Calculated properties

neodymium cobalt silicide NdCoSi (space group P4/nmm, #129); DFT (r2SCAN); energy above hull: 0.0 meV/atom; states at Fermi level: 0.32 per eV per atom; unenhanced Sommerfeld coefficient: 2.28 mJ/(mol K²); density: 6.72 g/cm³; net moment without 4f moments: 0.00 μB per formula unit
chromium indium gallium nitride Cr4InGaN2 (space group P-6m2, #187); DFT (r2SCAN); energy above hull: 84 meV/atom; cohesive energy: 3.98 eV/atom; states at Fermi level: 0.25 per eV per atom; unenhanced Sommerfeld coefficient: 4.80 mJ/(mol K²); density: 6.98 g/cm³
lithium iron platinum oxide Li2Fe3PtO8 (space group R-3m, #166); r²SCAN+U; energy above hull: 32 meV/atom; states at Fermi level: 0.20 per eV per atom; unenhanced Sommerfeld coefficient: 6.6 mJ/(mol K²); density: 5.59 g/cm³; formation energy with spin-orbit coupling: -1.570 eV/atom
La7Co2Ag2 intermetallic (space group Cmmm, #65); DFT (r2SCAN); energy above hull: 94 meV/atom; cohesive energy: 3.92 eV/atom; states at Fermi level: 0.93 per eV per atom; unenhanced Sommerfeld coefficient: 24.1 mJ/(mol K²); density: 6.63 g/cm³